Task: estimate the r2SCAN+rVV10 result for monoclinic Li3ScTiV3Co5Ge5 (space group Cm).
Answer: volume 12.7 Å³ per atom

Q: What does r2SCAN give for tetragonal CaPt2ZnGa (space group I-4m2)?
A: The density of states at the Fermi level with spin-orbit coupling is 0.36 per eV per atom.